r²SCAN run on orthorhombic CaGeS2 (space group Pmc21, no. 26), calculated at 600 K finished: v_median of heat carriers along the axis of largest κ = 2.2 km/s, median heat-carrier lifetime in the most thermally conductive direction = 1.6 ps
r2SCAN+rVV10 run on Ba2SnBiAs (space group P21/m), at 300 K finished: v_median of heat carriers along the axis of largest κ = 1.0 km/s, median heat-carrier lifetime in the most thermally conductive direction = 4.2 ps
r2SCAN+rVV10 run on 4H-SnSe2, calculated at 600 K finished: median vg of heat-carrying phonons along the direction of lowest κ = 1.2 km/s, median heat-carrier lifetime in the least thermally conductive direction = 35 ps
r²SCAN run on orthorhombic EuAl2S4 (space group Cccm, no. 66), calculated at 600 K finished: median vg of heat-carrying phonons along the direction of lowest κ = 1.8 km/s, median heat-carrier lifetime in the least thermally conductive direction = 6.9 ps
r²SCAN run on trigonal Sr2Zn2O2TeS (space group P3m1, no. 156), calculated at 300 K finished: median vg of heat-carrying phonons along the direction of lowest κ = 1.9 km/s, median heat-carrier lifetime in the least thermally conductive direction = 22 ps
r2SCAN+U+rVV10 run on orthorhombic FeOCl (space group Pmmn, no. 59), calculated at 300 K finished: v_median of heat carriers along the axis of largest κ = 3.1 km/s, median heat-carrier lifetime in the most thermally conductive direction = 14 ps
r²SCAN run on ζ-V2O5 (space group C2/m), at 300 K finished: v_median of heat carriers along the axis of largest κ = 2.7 km/s, median heat-carrier lifetime in the most thermally conductive direction = 4.1 ps
r²SCAN run on triclinic Na2Cu3Ge4O12 (space group P-1, no. 2), calculated at 300 K finished: v_median of heat carriers along the axis of largest κ = 2.0 km/s, median heat-carrier lifetime in the most thermally conductive direction = 6.2 ps
r²SCAN run on melanothallite (Cu2OCl2), calculated at 600 K finished: v_median of heat carriers along the axis of largest κ = 2.0 km/s, median heat-carrier lifetime in the most thermally conductive direction = 2.9 ps
r2SCAN+rVV10 run on monoclinic InS (space group C2/m, no. 12), calculated at 300 K finished: median vg of heat-carrying phonons along the direction of lowest κ = 1.1 km/s, median heat-carrier lifetime in the least thermally conductive direction = 16 ps